Computed values

1. PtRhSc₂ in No. 225: DFT-r2SCAN density of states at the Fermi energy 0.54 per eV per atom
2. VY₂AsO₈ in No. 82: DFT-PBEsol average high-frequency dielectric constant 4.612, directionally averaged long-wavelength refractive index 2.147, birefringence n_∥ − n_⊥ relative to the optic axis -0.088
3. Pt₂RhFe in No. 65: DFT-r2SCAN volume-specific absorption cross-section σ_abs/V of a small sphere in H₂O (400–700 nm) 11 μm²/μm³, volume-specific absorption cross-section σ_abs/V of a small sphere in H₂O (700–1350 nm) 3.1 μm²/μm³
4. cadmium orthoborate in No. 2: r2SCAN+rVV10 mass per unit volume 5.69 g/cc, decomposition energy ΔE_d (compound minus competing phases) 9 meV per atom, cohesive energy E_c 5.01 eV atom⁻¹